Simulation summary

1. HfNiGa (P-62m): PBEsol unit cell volume 135.4 Å³, number of formula units Z 3, volume per atom 15.05 Å³
2. monoclinic YAgS2 (#10): PBEsol volume of the conventional unit cell 178.4 Å³, number of atoms in the cell 8
3. La2FeAlO6 (C2/m): PBEsol cell volume V 228.0 Å³, number of formula units Z 2
4. tetragonal Mg2HfV (#129): r2SCAN unit cell volume 965.3 Å³, number of formula units Z 12, volume per atom 20.11 Å³
5. rhombohedral BeCd4Se5 (#160): PBEsol unit cell volume (hexagonal axes) 774.8 Å³, number of formula units Z 3, volume per atom 25.83 Å³
6. orthorhombic InZn (#59): HSE06 volume of the conventional unit cell (Z = 2) 85.79 Å³
7. BaCaAs (I4/mmm): PBEsol volume of the conventional unit cell 361.4 Å³, number of atoms in the cell 12
8. tetragonal TiNi2AuZn2 (#99): PET-OMAD-S (machine-learned potential) unit cell volume 79.06 Å³, number of formula units Z 1
9. monoclinic K2Ca2NpO6 (#12): r2SCAN unit cell volume (Z = 2) 378.4 Å³, volume per atom 17.20 Å³
10. ScMg3 (Pm-3m): PBE unit cell volume (4 atoms) 91.77 Å³
11. rhombohedral Co3Sn2S2 (#166): PBEsol conventional cell volume (hexagonal axes) 314.8 Å³, number of formula units Z 3
12. monoclinic LaO2 (#12): r2SCAN conventional cell volume 565.2 Å³, number of formula units Z 12, volume per atom 15.70 Å³